Calculated properties

Calculations on tetragonal CaTaNbIr3 (I4/mmm, No. 139) with GGA-PBEsol yield a unit cell volume of 403.3 Å³ and a number of formula units Z of 4.
With LDA, we obtain for Fe (Fm-3m) (remark: doubtful) a unit-cell volume (4 atoms) of 38.63 Å³.
Calculations on rhombohedral FeO2 (R-3, No. 148) with r2SCAN+U yield a unit cell volume (hexagonal axes) of 340.9 Å³, a number of formula units Z of 12 and a volume per atom of 9.470 Å³.
With MACE-MPA-0 (machine-learned potential), we obtain for trigonal CdNbSb2 (P3m1, No. 156) a conventional cell volume (Z = 1) of 115.3 Å³.
Calculations on trigonal In2PAs (P3m1, No. 156) with SevenNet-l3i5 (machine-learned potential) yield a volume of the unit cell of 336.1 Å³ and a number of formula units Z of 3.
With MACE-MPA-0 (machine-learned potential), we obtain for tetragonal ZrScAg8 (P4/m, No. 83) a unit cell volume (Z = 1) of 184.0 Å³.
With MS-B86bl, we obtain for Cs2AgInCl6 double perovskite (Fm-3m, No. 225) a volume of the unit cell of 1252 Å³, a number of formula units Z of 4 and a volume per atom of 31.31 Å³.
With LDA, we obtain for orthorhombic BeMg4Se3Te2 (Imm2, No. 44) a unit cell volume of 519.7 Å³, a number of atoms in the cell of 20 and a volume per atom of 25.98 Å³.
Calculations on orthorhombic AlSeI (Pmn2_1, No. 31) with r2SCAN+rVV10 yield a cell volume V of 187.6 Å³ and a number of formula units Z of 2.
With r2SCAN+rVV10, we obtain for orthorhombic K2Cd3Te4 (Pnma, No. 62) a volume of the conventional unit cell of 1247 Å³ and a number of atoms in the cell of 36.
With PET-OMat-S (machine-learned potential), we obtain for monoclinic Pt3NiGe2Si2 (Pm, No. 6) a unit cell volume of 122.5 Å³ and a number of atoms in the cell of 8.
Calculations on tetragonal Ta5Mn4Co (P4/mmm, No. 123) with GGA-PBEsol yield a unit-cell volume (10 atoms) of 138.9 Å³.
Calculations on tetragonal GdCu2O4 (I4_1/a, No. 88) with r²SCAN yield a cell volume of 311.4 Å³ and a number of formula units Z of 4.
With rVV10, we obtain for hexagonal WZrS2Te2 (P-6m2, No. 187) a unit cell volume of 147.1 Å³ and a number of atoms in the cell of 6.
Calculations on triclinic Ca8P2SbAsI4 (P-1, No. 2) with PBE+D3(BJ) yield a unit cell volume (Z = 1) of 483.8 Å³.
Calculations on KFeSe2 (Pna21) with r²SCAN yield a volume of the conventional unit cell of 461.9 Å³ and a number of formula units Z of 4.